DFT results

tetragonal GaZrMoO6 (P4_2nm) was studied in HSE, where its computed direct gap E_g^dir equals 2.31 eV. Within HSE, Cd3(PO4)2 (P21/c) is found to have a computed direct gap E_g^dir of 4.31 eV. orthorhombic Zn(VO)2(PO4)2 (Fdd2) was studied in HSE, where its computed direct gap E_g^dir equals 3.15 eV. tetragonal ordered ZnSe0.5S0.5 (P-4m2) was studied in HSE, where its computed direct gap E_g^dir equals 2.76 eV and its computed electronic band gap E_g with SOC included equals 2.67 eV. Ba3ZnTiWO9 (P63mc) was studied in HSE, where its computed direct gap E_g^dir equals 4.41 eV, its computed electronic band gap E_g with SOC included equals 4.35 eV and its computed E_g^dir (with SOC) equals 4.35 eV. Within HSE, tetragonal LiSrN (P4_2/mmc) is found to have a computed direct gap E_g^dir of 1.74 eV and a computed electronic band gap E_g with SOC included of 1.13 eV. Within r2SCAN+rVV10, rhombohedral Cu2HfBr6 (R-3) is found to have a computed direct gap E_g^dir of 1.99 eV and a computed electronic band gap E_g with SOC included of 1.72 eV. Within HSE, Sb4Te3Se3 (Cm) is found to have a computed direct gap E_g^dir of 0.31 eV. Within r²SCAN, tetragonal MgCo2Be8Si (I-42d) is found to have a computed direct gap E_g^dir of 0.50 eV. wolframite-type manganese molybdate was studied in HSEsol, where its computed direct gap E_g^dir equals 2.71 eV. triclinic C20H12Cl4N2O2 (P-1) was studied in HSE, where its computed direct gap E_g^dir equals 4.22 eV and its computed electronic band gap E_g with SOC included equals 4.22 eV. monoclinic Tl3La2DySe6 (C2/m) was studied in r2SCAN+rVV10 (remark: 4f levels left out), where its computed direct gap E_g^dir equals 1.99 eV, its computed electronic band gap E_g with SOC included equals 1.60 eV and its computed E_g^dir (with SOC) equals 1.89 eV.